First-principles data

With r²SCAN, we obtain for MgO (P3m1) a cell volume V of 118.2 Å³ and a number of atoms in the cell of 10.